La5FeGe3 in P63/mcm | DFT (r2SCAN) | ρ_calc: 6.28 g/cm3 | energy relative to the most stable decomposition products: 220 meV/atom | energy of cohesion: 4.53 eV/atom | DOS at the Fermi level: 0.58 per eV per atom
KTi2VO6 in C2/m | r2SCAN+rVV10 | bulk modulus B0: 72 GPa
hcp Y in P63/mmc | DFT-PBEsol | lattice constant a: 3.598 Å | lattice constant c: 5.594 Å | ρ_calc: 4.707 g/cm3 | average nearest-neighbor distance: 3.484 Å [observed: a = 3.648, c = 5.732 Å (α, 298 K), density 4.48 g/cm³ (hcp, 293 K)]
RbZnScTe3 in Cmcm | r2SCAN+rVV10 | mh* along the heaviest direction: 2.51 m0 | VB1–VB2 splitting at the VBM: 0.16 eV | minimum energy separation to the next conduction band for states near the CBM: 0.04 eV | minimum splitting between the top two valence bands near the VBM: 0.08 eV
RbAlGe2O6 in P1 | r2SCAN+rVV10 | bulk modulus B0: 28 GPa
delafossite CuCrO2 | r2SCAN+U | ρ_calc: 5.62 g/cm3 | energy relative to the most stable decomposition products: -53 meV/atom
PdAg2 in I4/mmm | DFT (r2SCAN) | net magnetization: 0.00 μ_B/atom
KNi4Sb2 in R-3m | r2SCAN+rVV10 | formation enthalpy: -0.23 eV/atom
SrAlSnTaO6 in R3m | r2SCAN+rVV10 | formation enthalpy: -2.90 eV/atom
CsSrH3 in Pm-3m | r2SCAN+rVV10 | formation enthalpy: -0.50 eV/atom
TlCaCl3 in Pnma | r2SCAN+rVV10 | net magnetization: 0.00 μ_B/atom
CdZn3O4 in P-43m | SevenNet-l3i5 (machine-learned potential) | volume per atom: 13.5 Å³/atom
CsCdSbTe2S in Cmc21 | r2SCAN+rVV10 | ρ_calc: 5.30 g/cm3 | energy relative to the most stable decomposition products: 14 meV/atom | energy of cohesion: 2.85 eV/atom
KYNi2Te4 in P4mm | r2SCAN+rVV10 | solar absorptance of a flat surface: 45 % | plasmonic quality factor −ε1/ε2 at 633 nm: 0.60 | spectral reflectance at 633 nm: 58 %
Tl3OCl in Pm-3m | hybrid DFT (HSE06) | ρ_calc: 7.50 g/cm3 | energy relative to the most stable decomposition products: 304 meV/atom
P2S8 in Cc | r2SCAN+D4 | net magnetization: 0.00 μ_B/atom